First-principles data

According to PET-OMat-S (machine-learned potential), tetragonal GaPt6Ta (P4/mmm) has a lowest optical-branch frequency at the BZ center (negative for an imaginary mode) of 72.85 cm⁻¹. At the HSE06 level, rhombohedral Nb3TiTa2 (R-3m) (lattice parameters set to Ta2Nb3V values) shows a lowest optical-branch frequency at the BZ center (negative for an imaginary mode) of -78.45 cm⁻¹. At the PBEsol level, CdBe2S2Se (Imm2) (-1.6% uniaxial strain along [100]) shows a lowest optical-branch frequency at the BZ center (negative for an imaginary mode) of 80.89 cm⁻¹, a mean clamped-ion dielectric constant of 6.287 and an orientationally averaged refractive index in the long-wavelength limit of 2.507. According to MACE-MPA-0 (machine-learned potential), tetragonal Ni3PdFeMn3 (P4mm) (remark: doubtful: it relaxed to a cell whose proportions differ from the given one's by over 8%) has a lowest optical-branch frequency at the BZ center (negative for an imaginary mode) of 85.38 cm⁻¹. At the r2SCAN level, tetragonal ZnZrMg (P4/nmm) ((001) in-plane biaxial strain of +1.2%) shows a lowest optical-branch frequency at the BZ center (negative for an imaginary mode) of 78.11 cm⁻¹. According to PET-OMAD-S (machine-learned potential), rhombohedral Al3InAsSb3 (R3m) has a lowest optical-branch frequency at the BZ center (negative for an imaginary mode) of 30.40 cm⁻¹. At the PET-OMat-S (machine-learned potential) level, trigonal Al3InN2P2 (P3m1) shows a lowest optical-branch frequency at the BZ center (negative for an imaginary mode) of 59.60 cm⁻¹. At the GFN1-xTB (tight binding) level, orthorhombic PbSi3CGe3 (Pmm2) shows a lowest optical-branch frequency at the BZ center (negative for an imaginary mode) of 54.02 cm⁻¹. At the BEEF-vdW level, monoclinic calcium diphosphate (Ca2P2O7) (C2/m) shows a lowest optical-branch frequency at the BZ center (negative for an imaginary mode) of 75.66 cm⁻¹. According to CHGNet 0.3.0 (machine-learned potential), monoclinic MnCaSe2O8 (C2/m) has a lowest optical-branch frequency at the BZ center (negative for an imaginary mode) of 73.88 cm⁻¹. According to LDA, NbRh (P4/mmm) (-0.8% biaxial strain in the (100) plane) has a lowest optical-branch frequency at the BZ center (negative for an imaginary mode) of 166.6 cm⁻¹. According to HSE06, YHf2 (R-3m) has a lowest optical-branch frequency at the BZ center (negative for an imaginary mode) of 82.73 cm⁻¹. According to PET-OMAD-S (machine-learned potential), trigonal MgRbSbI6 (P312) (pressure: 6 GPa) has a lowest optical-branch frequency at the BZ center (negative for an imaginary mode) of -38.10 cm⁻¹. At the PET-OMat-S (machine-learned potential) level, orthorhombic Fe2ReSi3 (Cmmm) shows a lowest optical-branch frequency at the BZ center (negative for an imaginary mode) of 130.1 cm⁻¹. At the PET-MAD-S 1.6 (machine-learned potential) level, monoclinic Ba2N2F (C2/c) ((001) in-plane biaxial strain of -1%) shows a lowest optical-branch frequency at the BZ center (negative for an imaginary mode) of 62.73 cm⁻¹. According to LDA, tetragonal SnPb3SeTe3 (P4/mmm) has a lowest optical-branch frequency at the BZ center (negative for an imaginary mode) of -40.10 cm⁻¹. At the PBEsol level, monoclinic Ca6S5Se (C2/m) (-3% [100] uniaxial strain, lateral dimensions fixed) shows a lowest optical-branch frequency at the BZ center (negative for an imaginary mode) of 127.0 cm⁻¹, a mean clamped-ion dielectric constant of 5.413 and an orientationally averaged refractive index in the long-wavelength limit of 2.327. At the r2SCAN level, Cu2ZnSnSe3Te (Cm) shows a lowest optical-branch frequency at the BZ center (negative for an imaginary mode) of 56.65 cm⁻¹. At the r2SCAN level, orthorhombic Pb5Si2C (Cmm2) shows a lowest optical-branch frequency at the BZ center (negative for an imaginary mode) of 15.56 cm⁻¹. According to AM05, BaSrNb2O6 (Fm-3m) (at 7.5 GPa) has a lowest optical-branch frequency at the BZ center (negative for an imaginary mode) of 82.57 cm⁻¹. According to PET-OMAD-S (machine-learned potential), MgGeN2 (R-3m) has a lowest optical-branch frequency at the BZ center (negative for an imaginary mode) of 212.7 cm⁻¹, a Tr(κL)/3 at 300 K of 20.06 W m⁻¹ K⁻¹, a lattice thermal conductivity perpendicular to the c axis at 300 K of 22.19 W m⁻¹ K⁻¹, a phonon thermal conductivity along the c-axis at 300 K of 15.79 W m⁻¹ K⁻¹ and an isotopically pure lattice thermal conductivity κ_pure at 300 K, averaged over x, y and z of 21.23 W m⁻¹ K⁻¹. At the r2SCAN level, CdHgZn2S4 (P-42m) (+3.6% shear strain between [110] and [001]) shows a lowest optical-branch frequency at the BZ center (negative for an imaginary mode) of 41.54 cm⁻¹. At the r2SCAN level, orthorhombic CdZn2Se2Te (Cmc21) shows a lowest optical-branch frequency at the BZ center (negative for an imaginary mode) of 40.79 cm⁻¹, a mean clamped-ion dielectric constant of 6.842 and an orientationally averaged refractive index in the long-wavelength limit of 2.616. According to r²SCAN+rVV10, HgCN2 (P21/c) (+1.5% biaxial strain in the (010) plane) has a lowest optical-branch frequency at the BZ center (negative for an imaginary mode) of 30.40 cm⁻¹.